TiNiSb (F-43m); DFT (r2SCAN); minimum Ni–Sb interatomic distance: 2.56 Å; minimum Ti–Ni interatomic distance: 2.56 Å
MgZrIr4Zn2 (P4/mmm); DFT (r2SCAN); minimum Ir–Zn interatomic distance: 2.65 Å; minimum Mg–Ir interatomic distance: 2.65 Å; minimum Zr–Ir interatomic distance: 2.71 Å
MgTiCu$_{4}$Ga$_{2}$ (P4/mmm, tetragonal); DFT (r2SCAN); minimum Cu–Ga interatomic distance: 2.57 Å; minimum Ti–Cu interatomic distance: 2.57 Å; minimum Mg–Cu interatomic distance: 2.62 Å
Ba$_{2}$Bi$_{2}$Se$_{5}$ (Ima2, orthorhombic); r2SCAN+rVV10; minimum Bi–Se interatomic distance: 2.66 Å; minimum Ba–Se interatomic distance: 3.21 Å
Pr$_{3}$Au$_{3}$Bi$_{4}$ (I-43d, cubic); r2SCAN+rVV10; minimum Au–Bi interatomic distance: 2.89 Å; minimum Pr–Au interatomic distance: 3.14 Å
Hf$_{6}$RuZn$_{5}$ (Cmmm, orthorhombic); DFT (r2SCAN); minimum Hf–Ru interatomic distance: 2.80 Å; minimum Hf–Zn interatomic distance: 2.82 Å
Nb$_{2}$Cr$_{4}$Si$_{3}$C$_{3}$ (C2/c, monoclinic); DFT (r2SCAN); minimum Cr–C interatomic distance: 1.96 Å; minimum Nb–C interatomic distance: 2.20 Å; minimum Cr–Si interatomic distance: 2.49 Å
Rb3Cu2FeCl9 (P-3m1); r2SCAN+U; minimum Cu–Cl interatomic distance: 2.38 Å; minimum Fe–Cl interatomic distance: 2.42 Å; minimum Rb–Cl interatomic distance: 3.46 Å
NaCo2InF8 (Cmmm); r2SCAN+U; minimum Co–F interatomic distance: 2.02 Å; minimum In–F interatomic distance: 2.07 Å; minimum Na–F interatomic distance: 2.19 Å
SrAuZn (C2/m, monoclinic); DFT (r2SCAN); minimum Au–Zn interatomic distance: 2.63 Å; minimum Sr–Au interatomic distance: 3.23 Å
TaMn (Pm-3m, cubic); DFT (r2SCAN); minimum Ta–Mn interatomic distance: 2.64 Å
MgAu$_{3}$Ga (Pmmn, orthorhombic); DFT (r2SCAN); minimum Au–Ga interatomic distance: 2.54 Å; minimum Mg–Au interatomic distance: 2.74 Å
BaEuCu$_{2}$Sb$_{2}$ (P-3m1, trigonal); r2SCAN+rVV10; minimum Cu–Sb interatomic distance: 2.61 Å; minimum Eu–Cu interatomic distance: 3.27 Å; minimum Ba–Sb interatomic distance: 3.54 Å
yttrium oxytungstate (Y$_{2}$WO$_{6}$) (P2$_{1}$2$_{1}$2$_{1}$, orthorhombic); DFT (r2SCAN); minimum W–O interatomic distance: 1.85 Å; minimum Y–O interatomic distance: 2.23 Å
La$_{4}$C$_{5}$Cl$_{2}$ (C2/m, monoclinic); DFT (r2SCAN); C–C nearest-neighbor distance: 1.30 Å; minimum La–C interatomic distance: 2.46 Å; minimum La–Cl interatomic distance: 3.00 Å
C$_{20}$H$_{24}$Br$_{2}$N$_{8}$O$_{6}$S$_{2}$ (P-1, triclinic); r2SCAN+rVV10; minimum H–N interatomic distance: 1.01 Å; minimum C–H interatomic distance: 1.08 Å; N–N nearest-neighbor distance: 1.26 Å; minimum C–N interatomic distance: 1.33 Å; C–C nearest-neighbor distance: 1.38 Å; minimum O–S interatomic distance: 1.46 Å
Mg7(HPO4)4(PO4)2 (P-1); DFT (r2SCAN); minimum H–O interatomic distance: 1.01 Å; minimum P–O interatomic distance: 1.51 Å; minimum Mg–O interatomic distance: 2.00 Å
VCuSn4 (P4/mcc); DFT (r2SCAN); Cu–Cu nearest-neighbor distance: 2.72 Å; V–V nearest-neighbor distance: 2.72 Å; minimum V–Sn interatomic distance: 2.85 Å
InCr4S8 (F-43m); DFT (r2SCAN); minimum Cr–S interatomic distance: 2.35 Å; minimum In–S interatomic distance: 2.44 Å
Sr6CuAu2 (Pnnm); DFT (r2SCAN); minimum Sr–Cu interatomic distance: 3.09 Å; minimum Sr–Au interatomic distance: 3.11 Å
K$_{4}$Cu$_{3}$Cl$_{10}$ (I4/mmm, tetragonal); DFT (r2SCAN); minimum Cu–Cl interatomic distance: 2.38 Å; minimum K–Cl interatomic distance: 3.14 Å
Y$_{2}$ZnSe (Cmcm, orthorhombic); DFT (r2SCAN); Zn–Zn nearest-neighbor distance: 2.71 Å; minimum Y–Se interatomic distance: 2.86 Å
RhSn3 (Cmce); DFT (r2SCAN); minimum Rh–Sn interatomic distance: 2.75 Å
SrLaMg$_{2}$Rh (P4/mmm, tetragonal); DFT (r2SCAN); minimum La–Rh interatomic distance: 2.62 Å; minimum Mg–Rh interatomic distance: 2.68 Å; minimum Sr–Mg interatomic distance: 3.74 Å